Computed values

Calculations on cubic LaCu3Co4O12 [Im-3] (at 600 K) with r2SCAN+U yield a lattice thermal conductivity κl in the absence of isotopic disorder of 11 W/mK, a volumetric heat capacity at constant volume of 4.12 MJ/(m³ K), a heat-capacity-weighted relative anharmonic linewidth (% of phonon frequency) of 1.7 and a cubic-to-harmonic force ratio in percent at classical thermal displacements of 18.
Calculations on cubic Zn4P6N12Te [I-43m] (at 600 K) with r²SCAN yield a lattice thermal conductivity κl in the absence of isotopic disorder of 9.4 W/mK, a volumetric heat capacity at constant volume of 2.81 MJ/(m³ K), a heat-capacity-weighted relative anharmonic linewidth (% of phonon frequency) of 1.5 and a cubic-to-harmonic force ratio in percent at classical thermal displacements of 17.